Simulation summary

According to r²SCAN+rVV10, Pt2 Se6 Sn1 V1 [Pm, no. 6] (remark: the magnetic order is undecided) has a net magnetization of 0.13 μB/atom.